Computed values

Formula	Space group	Method	Result
BaP2O6	P1	r2SCAN meta-GGA	total magnetic moment per atom 0.00 Bohr magnetons per atom
MoCrCl6	P-31m	HSE06 hybrid DFT	computed smallest valence-to-conduction band separation at the same k-point 3.65 eV; D_calc 2.36 g/cm^3
MgAg2In	Fm-3m	r2SCAN meta-GGA	mean atomic volume 18.7 Å³ per atom
MnCoF6	P-1	r2SCAN+U	maximum on-site magnetic moment 2.64 μ_B; Js 0.00 T; energy of the lowest non-ferromagnetic order relative to the ferromagnetic state -2.7 meV per magnetic atom